AuMg₂Pd (space group No. 123) | DFT (r2SCAN) | electric field gradient Vzz at Mg -0.04 ×10²¹ V/m² | Mg quadrupolar asymmetry parameter ηQ 0.00 | magnitude of the Mg quadrupole coupling constant 0.206 MHz | highest Mg NQR frequency 0.062 MHz | electric field gradient Vzz at Pd 1.68 ×10²¹ V/m² | Pd quadrupolar asymmetry parameter ηQ 0.00
AlO₂₄P₆Ta₃ (space group No. 146), temp. 300 K | DFT (r2SCAN) | CV per unit volume 1.91 MJ/(m³ K)
Ni₄TaTi (space group No. 123) | DFT (r2SCAN) | 400–700 nm absorption cross section per volume of a sphere in water in the small-particle limit 6.0 μm²/μm³ | 700–1350 nm absorption cross section per volume of a sphere in water in the small-particle limit 5.1 μm²/μm³
AgCrS₄Ti (space group No. 10) | DFT (r2SCAN) | number of electrons in occupied 3p states per S atom 4.7 | VBM-referenced center of mass of the occupied S 3p partial DOS -3.17 eV
cesium cadmium orthophosphate (CsCdPO₄) (space group No. 4) | DFT (r2SCAN) | average Bader charge of Cs 0.90 e | average Bader charge of Cd 1.36 e | average Bader charge of P 3.85 e | average Bader charge of O -1.53 e
C₄H₇ClN₂Na₂O₄S (space group No. 74), nitrogen vacancy, equilibrated with the crystal's decomposition phases | r2SCAN+rVV10 with HSE06 band edges | formation energy ΔEf with the Fermi level at the center of the bandgap 3.05 eV
In₁₂Mn (space group No. 204), at 2 GPa | PET-OMat-S (machine-learned potential) | volume 24.7 Å³/atom
RhSnY (space group No. 189), (101̄0) surface plane, outermost layer Y, subsurface Rh | DFT (r2SCAN) | work function φ 3.50 eV
ordered In₀.₇₅Ga₀.₂₅Se (space group No. 6) | rev-vdW-DF2 | volume 28.5 Å³/atom
GaIn₄Sn₄ (space group No. 10) | DFT (r2SCAN) | spectral reflectance R(λ) at 450 nm 88 % | spectral reflectance R(λ) at 550 nm 87 % | spectral reflectance R(λ) at 633 nm 84 % | spectral reflectance R(λ) at 650 nm 84 %
CsTaCl6 (space group F-43m) | DFT (r2SCAN) (remark: doubtful) | conduction-band effective mass 2.09 m₀
BaLa2Co3O9 (space group P-3) | r2SCAN+U | free-carrier plasma frequency 2.60 eV | rms Fermi velocity ⟨v_F²⟩^(1/2) 6.61 ×10⁵ m/s | λ × ρ0 51.6 ×10⁻¹⁶ Ω m² | min. plasma freq. 2.44 eV | ωp,max 2.68 eV | resistivity scaling figure of merit ρλ for the best axis 48.1 ×10⁻¹⁶ Ω m²